Computed values

At the r²SCAN level, monoclinic Zr2GaN (space group C2/m) shows a unit cell volume (Z = 2) of 128.5 Å³. According to r²SCAN, orthorhombic Rh2PdSi3 (space group Pnma) has a unit cell volume (Z = 4) of 338.6 Å³. At the r²SCAN level, Cu3ZnAl2 (space group Imma) shows a unit cell volume (24 atoms) of 305.0 Å³. According to r²SCAN, HfZr3NbN5 (space group Imm2) has a unit cell volume (20 atoms) of 233.6 Å³ and a volume per atom of 11.68 Å³. According to r2SCAN+rVV10, KPbLaF6 (space group P-6) has a unit cell volume of 137.2 Å³, a number of atoms in the cell of 9 and a volume per atom of 15.25 Å³. According to HSE, monoclinic Bi2O3 has a unit cell volume (Z = 4) of 341.0 Å³. At the GGA-PBEsol level, Mg4Nb2PdAu5 (space group I4/mmm) shows a unit cell volume (Z = 2) of 403.7 Å³. At the SevenNet-l3i5 (machine-learned potential) level, cubic Ca2NbIrO6 (space group Fm-3m) shows a unit cell volume of 509.5 Å³ and a number of formula units Z of 4. At the r²SCAN level, cubic SnAgGe (space group F-43m) shows a unit cell volume (12 atoms) of 274.3 Å³. At the r²SCAN level, rhombohedral Mg2IrCu3 (space group R-3m) shows a unit cell volume (hexagonal axes) of 260.3 Å³, a number of formula units Z of 3 and a volume per atom of 14.46 Å³. According to GAM, tetragonal Cu2GaIn3 (space group P-4m2) has a unit cell volume of 131.6 Å³ and a number of formula units Z of 1. At the SCAN level, cubic Ba2ZrFeO6 (space group Fm-3m) (remark: doubtful) shows a unit cell volume of 518.5 Å³, a number of formula units Z of 4 and a volume per atom of 12.96 Å³.